{"compound": "ordered Ge0.2Sn0.8S", "space_group": "R-3m", "method": "DFT (PBEsol)", "softest optical mode frequency at q = 0 (negative if unstable) [1/cm]": -50.23}
{"compound": "ordered MgSe0.5Te0.5", "space_group": "R3m", "system": "-2.4% isotropic strain within the (0001) plane", "method": "r2SCAN meta-GGA", "softest optical mode frequency at q = 0 (negative if unstable) [1/cm]": 46.67}
{"compound": "Al3 Cu1 Ge2 Zr3", "space_group": "P-62m", "method": "DFT (PBEsol)", "softest optical mode frequency at q = 0 (negative if unstable) [1/cm]": 121.3}
{"compound": "Ni2Fe3Co2", "space_group": "Imm2", "method": "MACE-MPA-0 (machine-learned potential)", "softest optical mode frequency at q = 0 (negative if unstable) [1/cm]": 66.50}
{"compound": "Ca1 Co1 Ge2 Mn1", "space_group": "I-4m2", "system": "(001) in-plane biaxial strain of +1.5%, no out-of-plane cell relaxation", "method": "r2SCAN meta-GGA", "softest optical mode frequency at q = 0 (negative if unstable) [1/cm]": -315.0}
{"compound": "Cs1 F6 Rb2 Rh1", "space_group": "Fm-3m", "method": "PET-OMat-S+D3(BJ) (machine-learned potential)", "softest optical mode frequency at q = 0 (negative if unstable) [1/cm]": -87.95}
{"compound": "Al2 O9 Sr3 Ti1", "space_group": "P-3m1", "method": "HSE06 hybrid DFT", "softest optical mode frequency at q = 0 (negative if unstable) [1/cm]": 125.2}
{"compound": "Ag2 Ge1 Pb1 S2 Se2", "space_group": "C2", "method": "PET-MAD-S 1.6 (machine-learned potential)", "softest optical mode frequency at q = 0 (negative if unstable) [1/cm]": 30.81}